formula; symmetry; functional; result
Lu2Te3; Fddd; r²SCAN+rVV10; "Lu 5d PDOS per atom integrated over occupied states 2.0; Lu 4f PDOS per atom integrated over occupied states 14; occupied Lu 4f band centre relative to the VBM -5.23 eV; Te 5s PDOS per atom integrated over occupied states 1.7; occupied Te 5s band centre relative to the VBM -10.78 eV; Te 5p PDOS per atom integrated over occupied states 4.5"
K2Na(CO3)(HCO3)·2H2O; Pnma, No. 62; r²SCAN+rVV10; "K 3p PDOS per atom integrated over occupied states 6.0; occupied K 3p band centre relative to the VBM -11.53 eV; H 1s PDOS per atom integrated over occupied states 0.4; occupied H 1s band centre relative to the VBM -7.27 eV; C 2p PDOS per atom integrated over occupied states 1.4; occupied C 2p band centre relative to the VBM -5.71 eV"
MoCaB3; P2_1/m, No. 11; r2SCAN; "Mo 4d PDOS per atom integrated over occupied states 5.2; E_F-referenced center of mass of the occupied Mo 4d partial DOS -3.11 eV; B 2p PDOS per atom integrated over occupied states 2.6; E_F-referenced center of mass of the occupied B 2p partial DOS -4.31 eV"
TaV2Rh; Ama2; r2SCAN; "Ta 5d PDOS per atom integrated over occupied states 4.1; E_F-referenced center of mass of the occupied Ta 5d partial DOS -2.54 eV; V 3d PDOS per atom integrated over occupied states 3.9; E_F-referenced center of mass of the occupied V 3d partial DOS -1.77 eV; Rh 4d PDOS per atom integrated over occupied states 8.1; E_F-referenced center of mass of the occupied Rh 4d partial DOS -3.64 eV"
Cu5AgZn6; Cmmm; r2SCAN; "Cu 3d PDOS per atom integrated over occupied states 9.8; E_F-referenced center of mass of the occupied Cu 3d partial DOS -3.35 eV; Ag 4d PDOS per atom integrated over occupied states 9.8; E_F-referenced center of mass of the occupied Ag 4d partial DOS -5.71 eV; Zn 3d PDOS per atom integrated over occupied states 10; E_F-referenced center of mass of the occupied Zn 3d partial DOS -7.78 eV"
GaInSc4C2; P-6m2, No. 187; r2SCAN; "Sc 3d PDOS per atom integrated over occupied states 1.7; In 5s PDOS per atom integrated over occupied states 1.3; E_F-referenced center of mass of the occupied In 5s partial DOS -4.80 eV; In 5p PDOS per atom integrated over occupied states 2.3; E_F-referenced center of mass of the occupied In 5p partial DOS -1.90 eV; Ga 4s PDOS per atom integrated over occupied states 1.4"
LaZnInSe3; Pnma; r²SCAN+rVV10; "La 5d PDOS per atom integrated over occupied states 1.8; La 4f PDOS per atom integrated over occupied states 0.2; occupied La 4f band centre relative to the VBM -1.78 eV; Zn 3d PDOS per atom integrated over occupied states 10; occupied Zn 3d band centre relative to the VBM -7.17 eV; In 5s PDOS per atom integrated over occupied states 1.9"
Y8GeP3S4; R-3m, No. 166; r2SCAN; "Y 4d PDOS per atom integrated over occupied states 2.0; Ge 4s PDOS per atom integrated over occupied states 1.3; E_F-referenced center of mass of the occupied Ge 4s partial DOS -8.55 eV; Ge 4p PDOS per atom integrated over occupied states 3.2; E_F-referenced center of mass of the occupied Ge 4p partial DOS -1.96 eV; P 3p PDOS per atom integrated over occupied states 4.0"
Ag6LaSr2; P6/mmm, No. 191; r2SCAN; "La 5d PDOS per atom integrated over occupied states 2.2; E_F-referenced center of mass of the occupied La 5d partial DOS -2.09 eV; La 4f PDOS per atom integrated over occupied states 0.1; E_F-referenced center of mass of the occupied La 4f partial DOS -1.89 eV; Ag 4d PDOS per atom integrated over occupied states 9.9; E_F-referenced center of mass of the occupied Ag 4d partial DOS -5.03 eV"
InAuCuMg; F-43m, No. 216; r2SCAN; "In 5p PDOS per atom integrated over occupied states 3.1; E_F-referenced center of mass of the occupied In 5p partial DOS -3.64 eV"
MoTa2Ti; P4/mmm, No. 123; r2SCAN; "Ti 3d PDOS per atom integrated over occupied states 2.9; E_F-referenced center of mass of the occupied Ti 3d partial DOS -1.19 eV; Ta 5d PDOS per atom integrated over occupied states 4.0; E_F-referenced center of mass of the occupied Ta 5d partial DOS -1.84 eV; Mo 4d PDOS per atom integrated over occupied states 5.4; E_F-referenced center of mass of the occupied Mo 4d partial DOS -2.08 eV"
La5Ru2Pt; I4/mcm; r2SCAN; "La 5d PDOS per atom integrated over occupied states 2.1; E_F-referenced center of mass of the occupied La 5d partial DOS -1.96 eV; La 4f PDOS per atom integrated over occupied states 0.2; E_F-referenced center of mass of the occupied La 4f partial DOS -1.63 eV; Ru 4d PDOS per atom integrated over occupied states 7.4; E_F-referenced center of mass of the occupied Ru 4d partial DOS -1.95 eV"
Au7Pd3; C2/m, No. 12; r2SCAN; "Pd 4d PDOS per atom integrated over occupied states 9.5; E_F-referenced center of mass of the occupied Pd 4d partial DOS -2.04 eV; Au 5d PDOS per atom integrated over occupied states 9.7; E_F-referenced center of mass of the occupied Au 5d partial DOS -4.07 eV"
pucherite (VBiO4); -; r2SCAN; "O 2p PDOS per atom integrated over occupied states 4.8; occupied O 2p band centre relative to the VBM -2.50 eV"
VMnTe4; P2/m, No. 10; r²SCAN+rVV10; "Te 5p PDOS per atom integrated over occupied states 4.4; E_F-referenced center of mass of the occupied Te 5p partial DOS -2.68 eV"
Ba2GeBi5; I4mm, No. 107; r²SCAN+rVV10; "Bi 6s PDOS per atom integrated over occupied states 1.9; E_F-referenced center of mass of the occupied Bi 6s partial DOS -10.78 eV; Bi 6p PDOS per atom integrated over occupied states 3.5; E_F-referenced center of mass of the occupied Bi 6p partial DOS -2.41 eV"
RuTl3O7; Pbam, No. 55; r2SCAN; "O 2p PDOS per atom integrated over occupied states 4.8; E_F-referenced center of mass of the occupied O 2p partial DOS -3.19 eV"
RbAgTeCl6; P312; r²SCAN+rVV10; "Rb 4p PDOS per atom integrated over occupied states 6.0; occupied Rb 4p band centre relative to the VBM -9.48 eV; Ag 4d PDOS per atom integrated over occupied states 9.9; occupied Ag 4d band centre relative to the VBM -1.40 eV; Te 5s PDOS per atom integrated over occupied states 2.0; occupied Te 5s band centre relative to the VBM -10.84 eV"
Cd2Zn2TeSe3; C2; r²SCAN+rVV10; "Cd 4d PDOS per atom integrated over occupied states 10; occupied Cd 4d band centre relative to the VBM -8.13 eV; Zn 3d PDOS per atom integrated over occupied states 10; occupied Zn 3d band centre relative to the VBM -6.50 eV; Te 5s PDOS per atom integrated over occupied states 1.9; occupied Te 5s band centre relative to the VBM -10.79 eV"
Ca2RbCsAs2; P4mm, No. 99; r²SCAN+rVV10; "As 4p PDOS per atom integrated over occupied states 4.9; occupied As 4p band centre relative to the VBM -0.60 eV"
NbLaN2; Pnma, No. 62; r2SCAN; "La 5d PDOS per atom integrated over occupied states 1.7; E_F-referenced center of mass of the occupied La 5d partial DOS -3.30 eV; La 4f PDOS per atom integrated over occupied states 0.2; E_F-referenced center of mass of the occupied La 4f partial DOS -2.58 eV; Nb 4d PDOS per atom integrated over occupied states 3.3; E_F-referenced center of mass of the occupied Nb 4d partial DOS -3.62 eV"
ThPt; Cmcm; r2SCAN; "Th 6d PDOS per atom integrated over occupied states 2.7; E_F-referenced center of mass of the occupied Th 6d partial DOS -2.92 eV; Th 5f PDOS per atom integrated over occupied states 0.5; E_F-referenced center of mass of the occupied Th 5f partial DOS -2.55 eV; Pt 5d PDOS per atom integrated over occupied states 8.8; E_F-referenced center of mass of the occupied Pt 5d partial DOS -4.03 eV"
Ru2ThB2; Fddd, No. 70; r2SCAN; "B 2p PDOS per atom integrated over occupied states 2.3; E_F-referenced center of mass of the occupied B 2p partial DOS -3.62 eV"
YbSe4Br6; P-1, No. 2; r²SCAN+rVV10; "Yb 5d PDOS per atom integrated over occupied states 1.8; Yb 4f PDOS per atom integrated over occupied states 13.4; E_F-referenced center of mass of the occupied Yb 4f partial DOS -1.38 eV; Se 4p PDOS per atom integrated over occupied states 3.7; Br 4p PDOS per atom integrated over occupied states 5.3; E_F-referenced center of mass of the occupied Br 4p partial DOS -2.26 eV"
La2NiCu3Ge4; P-4m2; r2SCAN; "Cu 3d PDOS per atom integrated over occupied states 9.7; E_F-referenced center of mass of the occupied Cu 3d partial DOS -3.52 eV; Ge 4s PDOS per atom integrated over occupied states 1.5; E_F-referenced center of mass of the occupied Ge 4s partial DOS -8.66 eV; Ge 4p PDOS per atom integrated over occupied states 3.1; E_F-referenced center of mass of the occupied Ge 4p partial DOS -3.06 eV"
Bi2Pt2Pd; R-3m, No. 166; r2SCAN; "Pd 4d PDOS per atom integrated over occupied states 9.4; E_F-referenced center of mass of the occupied Pd 4d partial DOS -2.94 eV; Pt 5d PDOS per atom integrated over occupied states 9.1; E_F-referenced center of mass of the occupied Pt 5d partial DOS -3.16 eV; Bi 6s PDOS per atom integrated over occupied states 1.8; E_F-referenced center of mass of the occupied Bi 6s partial DOS -11.18 eV"
Sn2Pd8Sc; Immm, No. 71; r2SCAN; "Sc 3d PDOS per atom integrated over occupied states 1.6; E_F-referenced center of mass of the occupied Sc 3d partial DOS -2.72 eV; Pd 4d PDOS per atom integrated over occupied states 9.4; E_F-referenced center of mass of the occupied Pd 4d partial DOS -2.91 eV; Sn 5s PDOS per atom integrated over occupied states 1.4; E_F-referenced center of mass of the occupied Sn 5s partial DOS -8.05 eV"
C17H15NO5; P-1, No. 2; r²SCAN+rVV10; "C 2p PDOS per atom integrated over occupied states 2.7; occupied C 2p band centre relative to the VBM -4.37 eV; H 1s PDOS per atom integrated over occupied states 0.7; occupied H 1s band centre relative to the VBM -5.67 eV; O 2p PDOS per atom integrated over occupied states 4.3; occupied O 2p band centre relative to the VBM -3.68 eV"
RhPdCuZn; F-43m; r2SCAN; "Zn 3d PDOS per atom integrated over occupied states 10; E_F-referenced center of mass of the occupied Zn 3d partial DOS -6.79 eV"
MoBaTlF6; P-31c, No. 163; r²SCAN+U; "Tl 6s PDOS per atom integrated over occupied states 1.9; occupied Tl 6s band centre relative to the VBM -3.27 eV; Tl 6p PDOS per atom integrated over occupied states 0.4; occupied Tl 6p band centre relative to the VBM -4.65 eV; Ba 5p PDOS per atom integrated over occupied states 5.9; occupied Ba 5p band centre relative to the VBM -11.84 eV"
allabogdanite (Fe2P); -; r2SCAN; "Fe 3d PDOS per atom integrated over occupied states 6.9; E_F-referenced center of mass of the occupied Fe 3d partial DOS -2.60 eV; P 3p PDOS per atom integrated over occupied states 3.8; E_F-referenced center of mass of the occupied P 3p partial DOS -5.69 eV"
In2La2Ba; P4/mbm, No. 127; r2SCAN; "In 5s PDOS per atom integrated over occupied states 1.3; E_F-referenced center of mass of the occupied In 5s partial DOS -5.19 eV; In 5p PDOS per atom integrated over occupied states 2.3; E_F-referenced center of mass of the occupied In 5p partial DOS -1.26 eV"